Ti3OsB4 (No. 47); r²SCAN; net moment: 0.00 μB/formula unit
Fe2Pt (No. 65); HSE; total magnetic moment: 6.78 μB per formula unit
Li2ScPaSe4 (No. 10); r²SCAN; net moment: 0.00 μB/formula unit
Zn2Fe3RhO8 (No. 8); r2SCAN+U; total magnetic moment per formula unit: 5.00 Bohr magnetons
Tm2OsIr3B4 (No. 5); GGA-PBE (remark: 4f moments left out); net moment per formula unit: 0.00 μB
bismuth tungsten oxide (Bi2WO6) (No. 41); r²SCAN; total moment μ_tot: 0.00 μB per formula unit
VSn3S5Se3 (No. 8); HSE (remark: another spin order may be lower); net moment per formula unit: 1.00 μB
Ca12SbCl27 (No. 148); r2SCAN+rVV10; total magnetic moment: 0.00 μB per formula unit
La2NiO4 (Cmce); r2SCAN+U+rVV10; total magnetic moment per formula unit: 0.00 μB
GaHf3N5 (No. 12); r²SCAN; total spin moment per formula unit: 0.00 μB
CrRh4 (No. 139); r²SCAN; net magnetic moment: 0.00 μB/formula unit
La2Bi4Sn6O21 (Fdd2); r²SCAN; net magnetic moment: 0.00 μB per formula unit
PdFe2 (No. 164); GGA-PBEsol (remark: another spin order may be lower); net moment: 5.78 μB/formula unit
MgZr (P4/mmm); r²SCAN; total magnetic moment per formula unit: 0.00 Bohr magnetons
Ba2LaGaTe3Se2 (Ima2); r²SCAN; total spin moment: 0.00 μB per formula unit
LaBiO3 (No. 161); r2SCANh; net magnetic moment: 0.00 μB per formula unit
GaCr2O5 (No. 63); r2SCAN+rVV10; total magnetic moment per formula unit: 5.00 Bohr magnetons
WMoCo6 (P-6m2); r²SCAN (remark: other calculations of this phase find no net moment); net magnetic moment: 3.41 μB/formula unit
Rb2LiNiF6 (No. 225); PBE+U; magnetic moment per formula unit: 0.00 μB
SrMn2As2 (P-3m1); DFT-LDA (remark: not the ground state); net magnetic moment: 3.64 μB/formula unit
CuAu2TaS4 (No. 111); r²SCAN; total spin moment: 0.00 μB per formula unit
vanadium trichloride (VCl3) (No. 148); GGA-PBE; net magnetic moment: 2.0 μB/formula unit
CuTl2 (No. 225); r²SCAN; net magnetic moment: 0.00 μB per formula unit
Sr2IrO2S2 (I4/mmm); GGA-PBEsol (remark: another spin order may be lower); net moment: 0.88 μB/formula unit